r²SCAN+SOC run on ZnBe3Te4 (P-43m), hole transport finished: (S²σ/τ)_max at T = 300 K = 5.8 ×10¹⁰ W/(m K² s), (S²σ/τ)_max at T = 600 K = 17 ×10¹⁰ W/(m K² s), (S²σ/τ)_max at T = 900 K = 32 ×10¹⁰ W/(m K² s)
r²SCAN+SOC run on Ag3InGa2Se6 (I-4), electrons (remark: The undoped crystal's own electrons and holes change the coefficient by 10 μV/K or more up to 10¹⁸ per cm³ at 900 K, and the second set's often at heavier doping and lower temperature too. Those values hang on the gap, and on giving electrons and holes the same relaxation time. r2SCAN usually makes a gap too narrow. HSE06 gives these bands a gap of 1.21 eV) finished: (S²σ/τ)_max at T = 300 K = 1.2 ×10¹⁰ W/(m K² s), (S²σ/τ)_max at T = 600 K = 3.2 ×10¹⁰ W/(m K² s), (S²σ/τ)_max at T = 900 K = 5.8 ×10¹⁰ W/(m K² s)